Q: What does r²SCAN give for ZrTi (Pmma)?
A: The Bader partial charge averaged over Zr sites is 0.09 e and the Bader partial charge averaged over Ti sites is -0.09 e.

Task: estimate the r²SCAN+rVV10 result for Cs$_{3}$La$_{3}$CeS$_{8}$ (R-3m).
Answer: Bader partial charge averaged over Cs sites 0.81 e, Bader partial charge averaged over La sites 1.93 e, Bader partial charge averaged over Ce sites 1.97 e and Bader partial charge averaged over S sites -1.27 e

Task: estimate the r²SCAN result for Mg$_{6}$MnPt$_{5}$ (Immm).
Answer: Bader partial charge averaged over Mg sites 1.60 e, Bader partial charge averaged over Mn sites 0.20 e and Bader partial charge averaged over Pt sites -1.96 e

Q: What does r²SCAN give for NiCuSn2 (Pmma)?
A: The Bader partial charge averaged over Ni sites is -0.43 e, the Bader partial charge averaged over Cu sites is -0.11 e and the Bader partial charge averaged over Sn sites is 0.27 e.

Task: estimate the r²SCAN+rVV10 result for K$_{2}$BiCrSe$_{4}$ (P2/m).
Answer: Bader partial charge averaged over K sites 0.79 e, Bader partial charge averaged over Bi sites 1.17 e, Bader partial charge averaged over Cr sites 1.31 e and Bader partial charge averaged over Se sites -1.01 e

Task: estimate the r²SCAN result for Ti$_{2}$Ta$_{4}$C$_{3}$Sb$_{3}$ (C2/c).
Answer: Bader partial charge averaged over Ti sites 1.48 e, Bader partial charge averaged over Ta sites 1.45 e, Bader partial charge averaged over C sites -2.03 e and Bader partial charge averaged over Sb sites -0.89 e

Task: estimate the r²SCAN+rVV10 result for RbAg$_{2}$Br$_{4}$ (P4$_{2}$/mmc).
Answer: Bader partial charge averaged over Rb sites 0.84 e, Bader partial charge averaged over Ag sites 0.57 e and Bader partial charge averaged over Br sites -0.50 e

Task: estimate the r²SCAN result for Y3Ru2Zn3 (Cmcm).
Answer: Bader partial charge averaged over Y sites 1.58 e, Bader partial charge averaged over Ru sites -1.46 e and Bader partial charge averaged over Zn sites -0.60 e

Task: estimate the r²SCAN result for Pt$_{13}$B$_{2}$ (P-1).
Answer: Bader partial charge averaged over Pt sites -0.10 e and Bader partial charge averaged over B sites 0.64 e

Q: What does r²SCAN+rVV10 give for CsKZnCl4 (P21/m)?
A: The Bader partial charge averaged over Cs sites is 0.88 e, the Bader partial charge averaged over K sites is 0.87 e, the Bader partial charge averaged over Zn sites is 1.14 e and the Bader partial charge averaged over Cl sites is -0.72 e.

Q: What does r²SCAN give for Cr$_{2}$VS$_{4}$ (Pbam)?
A: The Bader partial charge averaged over Cr sites is 1.34 e, the Bader partial charge averaged over V sites is 1.44 e and the Bader partial charge averaged over S sites is -1.03 e.

Q: What does r²SCAN give for CaMg$_{14}$Ti (P-6m2)?
A: The Bader partial charge averaged over Ca sites is 1.14 e and the Bader partial charge averaged over Mg sites is 0.24 e.

Q: What does r²SCAN give for Ca$_{8}$RhIn$_{2}$ (C2/m)?
A: The Bader partial charge averaged over Ca sites is 1.18 e, the Bader partial charge averaged over Rh sites is -3.57 e and the Bader partial charge averaged over In sites is -2.95 e.

Q: What does r²SCAN give for K$_{4}$O(NO$_{2}$)$_{2}$ (Ccce)?
A: The Bader partial charge averaged over K sites is 0.83 e, the Bader partial charge averaged over N sites is 0.44 e and the Bader partial charge averaged over O sites is -0.84 e.

Q: What does r²SCAN give for Pd$_{4}$Te$_{3}$Se$_{2}$ (C2/m)?
A: The Bader partial charge averaged over Pd sites is 0.01 e, the Bader partial charge averaged over Te sites is 0.22 e and the Bader partial charge averaged over Se sites is -0.34 e.

Q: What does r²SCAN give for Nb$_{2}$V$_{4}$W$_{5}$ (P-1)?
A: The Bader partial charge averaged over Nb sites is 0.30 e, the Bader partial charge averaged over V sites is 0.55 e and the Bader partial charge averaged over W sites is -0.56 e.

Q: What does r²SCAN+U give for CaNiVO(PO$_{4}$)$_{2}$ (Pnma)?
A: The Bader partial charge averaged over Ca sites is 1.68 e, the Bader partial charge averaged over Ni sites is 1.43 e, the Bader partial charge averaged over V sites is 2.24 e, the Bader partial charge averaged over P sites is 3.89 e and the Bader partial charge averaged over O sites is -1.46 e.

Q: What does r²SCAN give for Sr$_{2}$AgGa$_{3}$Ge$_{4}$ (P-4m2)?
A: The Bader partial charge averaged over Sr sites is 1.42 e, the Bader partial charge averaged over Ag sites is -0.35 e, the Bader partial charge averaged over Ga sites is 0.02 e and the Bader partial charge averaged over Ge sites is -0.63 e.

Task: estimate the r²SCAN result for Tb2CoGe2 (C2/m).
Answer: Bader partial charge averaged over Tb sites 1.47 e, Bader partial charge averaged over Co sites -0.62 e and Bader partial charge averaged over Ge sites -1.16 e

Q: What does r²SCAN give for Y$_{2}$IrPt$_{3}$Ga$_{4}$ (P-4m2)?
A: The Bader partial charge averaged over Y sites is 1.86 e, the Bader partial charge averaged over Ir sites is -1.05 e, the Bader partial charge averaged over Pt sites is -1.49 e and the Bader partial charge averaged over Ga sites is 0.45 e.

Task: estimate the r²SCAN result for CaYSi$_{3}$ (Cmcm).
Answer: Bader partial charge averaged over Ca sites 1.29 e, Bader partial charge averaged over Y sites 1.61 e and Bader partial charge averaged over Si sites -0.97 e

Task: estimate the r²SCAN+U result for Fe$_{2}$BP$_{3}$O$_{12}$ (P6$_{3}$/m).
Answer: Bader partial charge averaged over Fe sites 2.06 e, Bader partial charge averaged over B sites 2.45 e, Bader partial charge averaged over P sites 3.90 e and Bader partial charge averaged over O sites -1.52 e

Q: What does r²SCAN give for Ba$_{3}$As$_{2}$P$_{4}$O$_{16}$ (C2/c)?
A: The Bader partial charge averaged over Ba sites is 1.70 e, the Bader partial charge averaged over As sites is 1.91 e, the Bader partial charge averaged over P sites is 3.85 e and the Bader partial charge averaged over O sites is -1.52 e.

Q: What does r²SCAN+rVV10 give for CaMgPBr (R-3m)?
A: The Bader partial charge averaged over Ca sites is 1.51 e, the Bader partial charge averaged over Mg sites is 1.61 e, the Bader partial charge averaged over P sites is -2.34 e and the Bader partial charge averaged over Br sites is -0.79 e.